First-principles data

r2SCAN gives Sr$_2$Ni$_3$CuSb$_4$ (space group #115) a computed band gap of 0.00 eV.
r2SCAN with HSE06 band edges gives the arsenic self-interstitial in WZ aluminum arsenide (remark: further charges may be stable) a transition level above valence band (+3/+1) of 0.14 eV, a transition level below conduction band (+3/+1) of 2.26 eV, a transition level above valence band (0/-1) of 1.16 eV and a transition level below conduction band (0/-1) of 1.23 eV.
r2SCAN predicts that Rh$_5$Pt$_6$In (space group #65) has a states at the Fermi level per eV per atom of its element (Rh 4d) of 1.64, a states at the Fermi level per eV per atom of its element (Pt 5d) of 0.93, a states at the Fermi level per eV per atom of its element (In 5s) of 0.043 and a states at the Fermi level per eV per atom of its element (In 5p) of 0.13.
r2SCAN shifted to the HSE06 gap gives Na15SnGe8P (space group Cmcm) a computed onset above band gap of 0.43 eV, an onset of direct absorption at 10 per μm of 1.19 eV, a direct absorption at 589 nm of 37 per μm and an efficiency of an ideal solar cell 0.5 μm thick by direct absorption of 1.8 %.
r2SCAN predicts that Er$_3$GaS$_6$ (space group #36) has a shear modulus of 35.0 GPa, a Young's modulus of 90.6 GPa, a Poisson ratio of 0.29, a density of 5.71 g/cm³, a hydrostatic bulk modulus of 72.6 GPa and a universal anisotropy index of 0.50. In experiments on it, the density is 5.83 g/cm³ (orthorhombic, X-ray density).
r2SCAN+rVV10 predicts that Si$_{0.746}$N$_{0.254}$:H glass (33 at.% H, 1.855 g/cc) (remark: a learned potential made the glass; this method failed its lab check; its conductivities tend to be low) has a Allen-Feldman thermal conductivity (600 K) of 0.522 W/(m K).
r2SCAN gives CdRhNiSn (space group #216) a lowest optical phonon at the zone centre (negative if imaginary) of 111.5 cm⁻¹.
r2SCAN gives SrMg$_6$Ag$_6$ (space group #71) a mean Bader charge (Sr) of 1.31 e, a mean Bader charge (Mg) of 1.23 e and a mean Bader charge (Ag) of -1.44 e.